DFT results

| Crystal | Symmetry | Functional | Remark | Magnetic moment per formula unit [μB] |
|---|---|---|---|---|
| Rh3Sn2Ge2 | I213 | DFT (r2SCAN) | - | 0.00 |
| Hg2MnPN4 | #42 | HISS | - | 0.00 |
| CrNi2Pd6 | #69 | DFT (r2SCAN) | - | 0.61 |
| Tb2ThAl6 | #191 | DFT (r2SCAN) | 4f moments left out | 0.00 |
| LaFePtGe2 | I-4m2 | DFT-PBE | another spin order may be lower | 2.34 |
| KCuCl4 | I4/mcm | r2SCAN+U+rVV10 | - | 0.00 |
| cadmium oxide | #194 | DFT (r2SCAN) | - | 0.00 |
| titanium tetrafluoride | #19 | r2SCAN+U+rVV10 | - | 0.00 |
| GaCrIrO6 | #102 | DFT (r2SCAN) | - | 0.00 |
| La17Sc6RuO36 | #1 | DFT (r2SCAN) | the magnetic order is undecided | 5.00 |
| Pd3As2Se4 | #61 | DFT-PBEsol | - | 0.00 |
| Cr2OSI2 | Pmm2 | DFT-PBEsol | another spin order may be lower | 6.0 |
| HfWTi2O8 | #65 | DFT (r2SCAN) | another spin order may be lower | 2.00 |
| Ni4MnO5 | #194 | r2SCAN+U | - | 0.00 |
| NaCaAu2As2 | #164 | DFT (r2SCAN) | - | 0.00 |
| manganese niobate | #136 | DFT (r2SCAN) | other calculations of this phase find no net moment | 5.00 |
| Na2BiSbO6 | #146 | DFT (r2SCAN) | - | 0.00 |
| V2Mn3Al | #123 | DFT (r2SCAN) | doubtful | 4.37 |
| Sr2MnO3 | #15 | DFT-PBEsol | not the ground state | 5.00 |
| ZrTiInAl | #99 | DFT (r2SCAN) | - | 0.00 |
| Mn2CuMoO6 | #146 | r2SCAN-L | another spin order may be lower | 6.99 |
| LiAsH2 | #113 | r2SCAN+rVV10 | - | 0.00 |
| ScZrCuZn | #99 | DFT (r2SCAN) | - | 1.16 |
| TiAu2 | I4/mmm | LAK | in its own antiferromagnetic order | 0.00 |
| Hf2TaVS8 | #156 | r2SCAN+rVV10 | another spin order may be lower | 1.08 |
| Li2LaCeO2Se2 | #99 | DFT (r2SCAN) | - | 0.00 |
| MnPd4Al5 | #123 | hybrid DFT (HSE06) | other calculations of this phase find no net moment | 3.34 |
| Hf3VS2Se6 | #156 | rev-vdW-DF2 | another spin order may be lower | 1.08 |
| AcRhSi3 | #107 | DFT-PBEsol | - | 0.00 |
| NdTcB2O8 | #5 | r2SCAN+rVV10 | 4f moments left out | 0.00 |
| Ni4TiGeO8 | #216 | r2SCAN+U+rVV10 | - | 0.00 |
| YHf2Fe9 | #166 | DFT (r2SCAN) | - | 18.29 |